Within r²SCAN+rVV10 with HSE06 band edges, a C2/m TaAs2 (100) contact to P2_1/c Ba2Bi2O5 (10-1) (remark: this method failed a lab check: a barrier's change between two metals on one substrate) is found to have an electron barrier of 0.995 eV and a hole barrier of 1.73 eV. Within r²SCAN+rVV10, amorphous Zn29.4Ga16.5O54.1 (remark: a learned potential made the glass) is found to have a harmonic heat capacity (100 K) of 0.229 J/(g K), a harmonic heat capacity (150 K) of 0.326 J/(g K), a harmonic heat capacity (200 K) of 0.400 J/(g K), a harmonic heat capacity (250 K) of 0.455 J/(g K), a harmonic heat capacity (300 K) of 0.495 J/(g K) and a harmonic heat capacity (400 K) of 0.545 J/(g K). Within LDA, RuCo2Si2 [I4/mmm] ((001) biaxial strain, ε = +2%) is found to have a density of states within about 0.2 eV of the Fermi level of 1.299 states/eV per atom, a spin polarisation near the Fermi level of -10.77 % and a largest spin moment on one atom of 0.208 μB. The (011) surface of Dy3Cu4Sn4 [Immm] (ending in DyCu over Sn) was studied in r2SCAN, where its outer atoms move out from slab middle (Cu) equals -0.82 Å and its outer atoms move out from slab middle (Dy) equals -0.26 Å. Cu2CaSiSe4 [I-42m] was studied in HSE06 (remark: without LO-TO splitting), where its highest zone-center phonon equals 424 cm⁻¹. Ir4BaGe6 [Fmm2] was studied in r2SCAN, where its mean Bader basin volume (Ba) equals 22.1 Å³, its mean Bader basin volume (Ir) equals 20.5 Å³ and its mean Bader basin volume (Ge) equals 16.9 Å³. Within HSE06, CTe2 [P4_12_12] (P = 2 GPa) is found to have a theoretical smallest direct gap of 0.954 eV. Rh2CaGeP [I4mm] was studied in r2SCAN, where its shear modulus equals 67.1 GPa, its Young's modulus equals 170 GPa, its Poisson ratio equals 0.27, its density equals 6.93 g/cm³, its hydrostatic bulk modulus equals 122 GPa and its universal anisotropy index equals 0.29. Within r2SCAN, Cd2Tl3SbO6 [C2/m] is found to have an electron effective mass of 0.27 electron masses. YBiO3 [C2/m] was studied in r²SCAN shifted to the HSE06 gap, where its refractive index at long wavelengths equals 2.16, its electronic permittivity equals 4.67, its refractive index at 589 nm equals 2.24, its birefringence at long wavelengths equals 0.041, its birefringence at 589 nm equals 0.045 and its Abbe number equals 21. Within r²SCAN+rVV10 shifted to the HSE06 gap, C14H14AgN5O2 [P2/c] is found to have a refractive index at 589 nm (at 45° from a) of 1.62, a refractive index at 589 nm (along b) of 1.90 and a refractive index at 589 nm (at 34° from c) of 2.34. Ge2V2O7 [C2/c] was studied in HSE06, where its theoretical band gap equals 3.47 eV. Within r²SCAN with HSE06 band edges, Zn on Li's site in Li2O [Fm-3m] is found to have a unpaired electrons (charge +1) of 0.00, a unpaired electrons (charge 0) of 1 and a unpaired electrons (charge -1) of 0.00. LuMg2InO2(PO4)2 [P21/c] was studied in r²SCAN+rVV10, where its formation energy equals -2.82 eV per atom. Au10Al2Bi [Fmmm] was studied in r2SCAN, where its reflectance (450 nm) equals 62 %, its reflectance (550 nm) equals 71 %, its reflectance (633 nm) equals 72 % and its reflectance (650 nm) equals 73 %. Within r²SCAN+rVV10 with HSE06 band edges, a K-for-Mo substitution (K_{Mo}) in molybdenite (MoS2) [P6_3/mmc] (remark: further charges may be stable) is found to have a zero phonon line (electron capture at charge -1) of 0.80 eV, a relaxation energy (electron capture at charge -1) of 0.17 eV, a mean phonon energy (electron capture at charge -1) of 19 meV, a lower bound on the Huang Rhys factor (electron capture at charge -1) of 8.6, a classical barrier to nonradiative capture (electron capture at charge -1) of 0.59 eV and an emission peak if radiative (electron capture at charge -1) of 0.63 eV.